Simulation summary

r²SCAN predicts that Fe2Ni4Al27 (P1) has a volume per atom of 15 Å³/atom. BLYP predicts that the (101) surface plane of RuNi2Al3 (P4/mmm) (d_slab = 5.6 Å) (remark: doubtful: it includes the strain energy of another functional's geometry) has a surface energy of 1.9 J m⁻².